Computed values

crystal & space group & functional & result \\
\hline
Hf2GaC & P63/mmc & r²SCAN+SOC & volume of the unit cell (Z = 2) 129.4 Å³; volume per atom 16.17 Å³ \\
AlCuSTe & Ama2 & PET-MAD-S 1.6 (machine-learned potential) & volume of the unit cell (32 atoms) 722.5 Å³; volume per atom 22.58 Å³ \\